Computed values

PET-OMat-S (machine-learned potential) predicts that ScPt5Ge (P4/mmm) has a volume of the unit cell (Z = 1) of 115.6 Å³.